First-principles data

In$_5$GaP$_4$Bi$_2$ (space group P3m1); PET-MAD-S 1.6 (machine-learned potential); conventional cell volume: 341.4 Å³; number of formula units Z: 1; volume per atom: 28.45 Å³
Pt$_7$Au (space group Fm$\bar{3}$m); r2SCAN meta-GGA; conventional cell volume: 496.9 Å³; number of atoms in the cell: 32
AgAsO3 (space group R-3); r2SCAN meta-GGA; conventional cell volume (hexagonal axes, Z = 6): 357.6 Å³
Fe$_4$PtPd (space group F$\bar{4}$3m); r²SCAN+rVV10; conventional cell volume: 309.5 Å³; number of atoms in the cell: 24
InGa$_2$BP$_4$ (space group P3m1); DFT (PBE); conventional cell volume (Z = 1): 158.4 Å³
SrY$_2$Si$_3$O$_{10}$ (space group P$\bar{1}$); r²SCAN+rVV10; conventional cell volume (32 atoms): 406.1 Å³; volume per atom: 12.69 Å³
La$_2$MnFe$_3$As$_4$ (space group P$\bar{4}$m2); SevenNet-0 (machine-learned potential) (remark: not the ground state); conventional cell volume (Z = 1): 175.1 Å³
wurtzite CdSe; r2SCAN meta-GGA; conventional cell volume (4 atoms): 115.4 Å³
Mg$_2$Ga$_2$Te$_2$S$_3$ (space group P$\bar{3}$m1); r²SCAN+rVV10; conventional cell volume (Z = 1): 215.1 Å³
HfRh$_2$Cu (space group Fm$\bar{3}$m); DFT (PBEsol); conventional cell volume (16 atoms): 233.4 Å³; volume per atom: 14.59 Å³
GeZrO$_4$ (space group P$\bar{4}$m2); SevenNet-0 (machine-learned potential); conventional cell volume: 66.61 Å³; number of atoms in the cell: 6
HfZrO$_4$ (space group Cmmm); DFT (PBEsol); conventional cell volume: 151.1 Å³; number of atoms in the cell: 12
ZrInSb$_2$ (space group Amm2); MACE-MPA-0 (machine-learned potential); conventional cell volume: 200.4 Å³; number of atoms in the cell: 8
TiVRhGa (space group F$\bar{4}$3m); r²SCAN+D3(BJ)-ATM; conventional cell volume (16 atoms): 228.6 Å³; volume per atom: 14.28 Å³
MoW$_2$Mn$_6$Pt$_3$ (space group C2/m); DFT (PBEsol); conventional cell volume (24 atoms): 309.6 Å³; volume per atom: 12.90 Å³
AgZn (space group R$\bar{3}$m); PBE+D3(BJ); conventional cell volume (hexagonal axes, Z = 3): 92.90 Å³; volume per atom: 15.48 Å³